Calculated properties

trigonal BaMg2Bi2 (0001) contacted by tetragonal TiAl (101)
functional: r2SCAN+rVV10 with HSE06 band edges
remark: this method failed a lab check: a barrier's change between two metals on one substrate
barrier height Φ_Bn: 0.31 eV

Im-3m W(110) on Cc Cu2SiSe3(010), fit 2
functional: r2SCAN+rVV10 with HSE06 band edges
remark: this method failed a lab check: a barrier's change between two metals on one substrate
barrier height Φ_Bn: 0.450 eV
barrier height Φ_Bp: 0.963 eV